When SrAgMgF6 in P42nm is calculated with DFT (r2SCAN) (remark: has imaginary modes), the min. phonon freq. (imag. as negative) is -105 1/cm, the largest phonon frequency in the Brillouin zone is 521 1/cm and the frequency of the highest longitudinal optical (LO) mode at the Γ point is 516 1/cm.

When Mg(BH4)2 in P42nm is calculated with DFT (r2SCAN) (remark: has imaginary modes), the min. phonon freq. (imag. as negative) is -232 1/cm and the largest phonon frequency in the Brillouin zone is 2552 1/cm.

We ran DFT (r2SCAN) on PdPtF5 in C2/c (remark: has imaginary modes) and found that its min. phonon freq. (imag. as negative) is -255 1/cm.

When TeO2 in Pnma is calculated with r²SCAN+rVV10 (remark: has imaginary modes), the min. phonon freq. (imag. as negative) is -41 1/cm, the largest phonon frequency in the Brillouin zone is 807 1/cm and the frequency of the highest longitudinal optical (LO) mode at the Γ point is 807 1/cm.

We ran DFT (r2SCAN) on Y2O2(SO4) in I-42m (remark: has imaginary modes) and found that its min. phonon freq. (imag. as negative) is -61 1/cm, its largest phonon frequency in the Brillouin zone is 1278 1/cm and its frequency of the highest longitudinal optical (LO) mode at the Γ point is 1278 1/cm.

We ran r²SCAN+U on UNb3O10 in Fddd (remark: has imaginary modes) and found that its min. phonon freq. (imag. as negative) is -69 1/cm, its largest phonon frequency in the Brillouin zone is 986 1/cm and its frequency of the highest longitudinal optical (LO) mode at the Γ point is 968 1/cm.

We ran r²SCAN+rVV10 on LaYSe3 in Pmmn (remark: has imaginary modes) and found that its min. phonon freq. (imag. as negative) is -35 1/cm, its largest phonon frequency in the Brillouin zone is 238 1/cm and its frequency of the highest longitudinal optical (LO) mode at the Γ point is 238 1/cm.